Computed values

| formula | symmetry | functional | refractive index in the long-wavelength limit | high-frequency dielectric constant | real part of the complex refractive index at 589 nm | Δn (long-wavelength limit) | birefringence at a wavelength of 589 nm | Abbe's number |
|---|---|---|---|---|---|---|---|---|
| C<sub>4</sub>H<sub>8</sub>Br<sub>2</sub>O<sub>2</sub>Zn | P2<sub>1</sub>/c | r²SCAN+rVV10 shifted to the HSE06 gap | 1.67 | 2.78 | 1.69 | 0.079 | 0.086 | 45 |